Simulation summary

[r2SCAN meta-GGA] SnGe6As (P-3m1): mass density = 5.41 g/cm^3, energy relative to competing phases = 21 meV atom⁻¹, cohesive energy E_c = 3.67 eV per atom, DOS(E_F) = 0.10 per eV per atom
[r2SCAN meta-GGA] AlNb4N5 (P63/mmc): mass density = 7.55 g/cm^3, energy relative to competing phases = 38 meV atom⁻¹, cohesive energy E_c = 6.68 eV per atom, DOS(E_F) = 0.03 per eV per atom